DFT results

r2SCAN+SOC run on In2Se3 (space group P-3m1, no. 164), positive charge carriers (holes) (remark: The undoped crystal's own electrons and holes change the coefficient by 10 μV/K or more up to 10¹⁸ per cm³ at 300 K, up to 10²⁰ at 600 K and up to 10²⁰ at 900 K, and the second set's often at heavier doping and lower temperature too. Those values, of which some even have their sign reversed, hang on the gap, and on giving electrons and holes the same relaxation time. r2SCAN usually makes a gap too narrow. HSE06 gives these bands a gap of 0.60 eV) finished: Seebeck coefficient (1e+18 cm⁻³ doping, 300 K) = 555 μV K⁻¹, Seebeck coefficient (1e+19 cm⁻³ doping, 300 K) = 486 μV K⁻¹, Seebeck coefficient (1e+20 cm⁻³ doping, 300 K) = 290 μV K⁻¹, Seebeck coefficient (1e+21 cm⁻³ doping, 300 K) = 104 μV K⁻¹
HSE run on K3CeNb2O8 (space group P-3m1, no. 164) finished: largest sphere-integrated Ce moment magnitude = 0.94 μB
r²SCAN run on Zr2Ir12Si7 (space group P-3, no. 147) finished: mean atomic volume = 14.7 Å^3/atom
LDA run on PdNiCuIn (space group Pmmm, no. 47) finished: bulk elastic modulus = 181 GPa
r2SCAN+rVV10 run on Hf2Te(001) [C2/m] on a Sr3Ti2O7(001) [I4/mmm] substrate (remark: this method failed a lab check: work of separation) finished: ideal work of separation = 1.27 J m-2
HSE06+D3 run on Cu2HgSnTe4 (space group I-42m) finished: mean atomic volume = 28.8 Å^3/atom
r2SCAN+rVV10 run on LaSbTe (space group Pnma, no. 62) finished: CIELAB lightness L* = 65, colour parameter a* = 5, color parameter b* = -5, C*ab = 7
r²SCAN run on Ti4MoAu3 (space group P4/mmm) finished: C_abs/V of a small sphere in water (400–700 nm) = 16 μm²/μm³, C_abs/V of a small sphere in water (700–1350 nm) = 6.0 μm²/μm³